{"compound": "Nb2SiC", "space_group": "P6_3/mmc, hexagonal", "method": "OFR2", "cell volume (8 atoms) [Å³]": 110.2}